{"formula": "a-Sn-Al-O (cation ratio Sn:Al = 80:20)", "xc": "r2SCAN+rVV10", "remark": "a learned potential made the glass", "phonon entropy at 300 K [k_B per atom]": 2.20, "vibrational zero-point energy [meV atom⁻¹]": 72.9}
{"formula": "amorphous Zn40Al31Ga29 oxide", "xc": "r2SCAN+rVV10", "remark": "a learned potential made the glass", "phonon entropy at 300 K [k_B per atom]": 2.29, "vibrational zero-point energy [meV atom⁻¹]": 73.3}
{"formula": "amorphous Ni-Ta-Si alloy (29 at.% Ta and 10 at.% Si, balance Ni)", "xc": "r²SCAN", "remark": "a learned potential made the glass", "phonon entropy at 300 K [k_B per atom]": 3.84, "vibrational zero-point energy [meV atom⁻¹]": 34.8}
{"formula": "amorphous indium zinc silicon tin oxide (In₀.₅₄Zn₀.₃₄Si₀.₀₆Sn₀.₀₆O₁.₃₉)", "xc": "r2SCAN+rVV10", "remark": "a learned potential made the glass", "phonon entropy at 300 K [k_B per atom]": 2.67, "vibrational zero-point energy [meV atom⁻¹]": 62.8}
{"formula": "amorphous Fe-B-P alloy (21 at.% B and 18 at.% P, balance Fe)", "xc": "r²SCAN", "remark": "a learned potential made the glass", "phonon entropy at 300 K [k_B per atom]": 2.85, "vibrational zero-point energy [meV atom⁻¹]": 52.7}
{"formula": "amorphous aluminum silicon oxide (Al₀.₅₅Si₀.₄₅O₁.₇₂₅)", "xc": "r2SCAN+rVV10", "remark": "a learned potential made the glass", "phonon entropy at 300 K [k_B per atom]": 1.66, "vibrational zero-point energy [meV atom⁻¹]": 97.6}
{"formula": "a-Te-Sb-Ge (25 at.% Sb and 7 at.% Ge, balance Te)", "xc": "r2SCAN+rVV10", "remark": "a learned potential made the glass", "phonon entropy at 300 K [k_B per atom]": 6.05, "vibrational zero-point energy [meV atom⁻¹]": 17.1}
{"formula": "amorphous La46Hf40Sc14 oxide", "xc": "r2SCAN+rVV10", "remark": "a learned potential made the glass", "phonon entropy at 300 K [k_B per atom]": 2.75, "vibrational zero-point energy [meV atom⁻¹]": 58.9}
{"formula": "a-AlScON (35.1 at.% Al, 8.8 at.% Sc, 36.4 at.% O and 19.6 at.% N)", "xc": "r2SCAN+rVV10", "remark": "a learned potential made the glass", "phonon entropy at 300 K [k_B per atom]": 1.62, "vibrational zero-point energy [meV atom⁻¹]": 88.1}
{"formula": "a-ITO (Sn:In = 51:49)", "xc": "r2SCAN+rVV10", "remark": "a learned potential made the glass", "phonon entropy at 300 K [k_B per atom]": 2.53, "vibrational zero-point energy [meV atom⁻¹]": 64.9}
{"formula": "amorphous Fe-Nb-Ta alloy (14 at.% Nb and 13 at.% Ta, balance Fe)", "xc": "r²SCAN", "remark": "a learned potential made the glass; some cells are partly ordered", "phonon entropy at 300 K [k_B per atom]": 3.82, "vibrational zero-point energy [meV atom⁻¹]": 33.8}
{"formula": "amorphous Co₄Ta alloy", "xc": "r²SCAN", "remark": "a learned potential made the glass", "phonon entropy at 300 K [k_B per atom]": 3.86, "vibrational zero-point energy [meV atom⁻¹]": 33.6}
{"formula": "amorphous Mo-B-Ta-Co alloy (17 at.% B, 17 at.% Ta and 11 at.% Co, balance Mo)", "xc": "r²SCAN", "remark": "a learned potential made the glass", "phonon entropy at 300 K [k_B per atom]": 3.54, "vibrational zero-point energy [meV atom⁻¹]": 41.5}
{"formula": "a-Si:H (5 at.% H, ρ = 2.404 g/cm³)", "xc": "r2SCAN+rVV10", "remark": "a learned potential made the glass", "phonon entropy at 300 K [k_B per atom]": 2.41, "vibrational zero-point energy [meV atom⁻¹]": 66.7}
{"formula": "amorphous lanthanum zirconium oxide (La₀.₅₈Zr₀.₄₂O₁.₇₁)", "xc": "r2SCAN+rVV10", "remark": "a learned potential made the glass", "phonon entropy at 300 K [k_B per atom]": 2.80, "vibrational zero-point energy [meV atom⁻¹]": 56.7}
{"formula": "amorphous Sb28Ge19Te32Se21", "xc": "r2SCAN+rVV10", "remark": "a learned potential made the glass", "phonon entropy at 300 K [k_B per atom]": 5.58, "vibrational zero-point energy [meV atom⁻¹]": 20.5}
{"formula": "amorphous tantalum hafnium oxide (Ta₀.₅₅Hf₀.₄₅O₂.₂₇₅)", "xc": "r2SCAN+rVV10", "remark": "a learned potential made the glass", "phonon entropy at 300 K [k_B per atom]": 2.47, "vibrational zero-point energy [meV atom⁻¹]": 70.1}
{"formula": "amorphous Nb55Hf45 oxide", "xc": "r2SCAN+rVV10", "remark": "a learned potential made the glass", "phonon entropy at 300 K [k_B per atom]": 2.37, "vibrational zero-point energy [meV atom⁻¹]": 70.5}
{"formula": "a-Se-In-Sb (18 at.% In and 6 at.% Sb, balance Se)", "xc": "r2SCAN+rVV10", "remark": "a learned potential made the glass", "phonon entropy at 300 K [k_B per atom]": 5.24, "vibrational zero-point energy [meV atom⁻¹]": 23.2}
{"formula": "amorphous aluminum strontium hafnium oxide (Al₀.₅₈Sr₀.₂₂Hf₀.₂O₁.₄₉)", "xc": "r2SCAN+rVV10", "remark": "a learned potential made the glass", "phonon entropy at 300 K [k_B per atom]": 2.16, "vibrational zero-point energy [meV atom⁻¹]": 77.5}
{"formula": "a-Hf-Mg-O (cation ratio Hf:Mg = 78:22)", "xc": "r2SCAN+rVV10", "remark": "a learned potential made the glass", "phonon entropy at 300 K [k_B per atom]": 2.37, "vibrational zero-point energy [meV atom⁻¹]": 68.1}
{"formula": "amorphous Hf72Si28 oxynitride with 50% N", "xc": "r2SCAN+rVV10", "remark": "a learned potential made the glass", "phonon entropy at 300 K [k_B per atom]": 2.21, "vibrational zero-point energy [meV atom⁻¹]": 79.0}
{"formula": "amorphous Sb34P14Te52", "xc": "r2SCAN+rVV10", "remark": "a learned potential made the glass", "phonon entropy at 300 K [k_B per atom]": 5.68, "vibrational zero-point energy [meV atom⁻¹]": 21.4}
{"formula": "a-Fe-B-P (35 at.% B and 9 at.% P, balance Fe)", "xc": "r²SCAN", "remark": "a learned potential made the glass", "phonon entropy at 300 K [k_B per atom]": 2.57, "vibrational zero-point energy [meV atom⁻¹]": 61.8}
{"formula": "amorphous Fe-B-C-Ta alloy (22 at.% B, 6 at.% C and 5 at.% Ta, balance Fe)", "xc": "r²SCAN", "remark": "a learned potential made the glass", "phonon entropy at 300 K [k_B per atom]": 2.84, "vibrational zero-point energy [meV atom⁻¹]": 52.7}
{"formula": "amorphous Ti-Ta-Ni alloy (33 at.% Ta and 8 at.% Ni, balance Ti)", "xc": "r²SCAN", "remark": "a learned potential made the glass; some cells are partly ordered", "phonon entropy at 300 K [k_B per atom]": 4.21, "vibrational zero-point energy [meV atom⁻¹]": 30.2}
{"formula": "amorphous Fe₂NiP alloy", "xc": "r²SCAN", "remark": "a learned potential made the glass", "phonon entropy at 300 K [k_B per atom]": 3.44, "vibrational zero-point energy [meV atom⁻¹]": 40.3}
{"formula": "a-In-Hf-O (cation ratio In:Hf = 91:9)", "xc": "r2SCAN+rVV10", "remark": "a learned potential made the glass", "phonon entropy at 300 K [k_B per atom]": 2.71, "vibrational zero-point energy [meV atom⁻¹]": 60.0}
{"formula": "amorphous C91H9 at 2.639 g/cm³", "xc": "r2SCAN+rVV10", "remark": "a learned potential made the glass", "phonon entropy at 300 K [k_B per atom]": 0.529, "vibrational zero-point energy [meV atom⁻¹]": 182}
{"formula": "amorphous Hf42Ti31Ta27 oxide", "xc": "r2SCAN+rVV10", "remark": "a learned potential made the glass", "phonon entropy at 300 K [k_B per atom]": 2.31, "vibrational zero-point energy [meV atom⁻¹]": 71.6}
{"formula": "a-SiAlZrON (20.3 at.% Si, 13.4 at.% Al, 2.5 at.% Zr, 60 at.% O and 3.8 at.% N)", "xc": "r2SCAN+rVV10", "remark": "a learned potential made the glass", "phonon entropy at 300 K [k_B per atom]": 1.67, "vibrational zero-point energy [meV atom⁻¹]": 97.8}
{"formula": "a-Ge-Se-Sb (34 at.% Se and 25 at.% Sb, balance Ge)", "xc": "r2SCAN+rVV10", "remark": "a learned potential made the glass", "phonon entropy at 300 K [k_B per atom]": 4.94, "vibrational zero-point energy [meV atom⁻¹]": 25.3}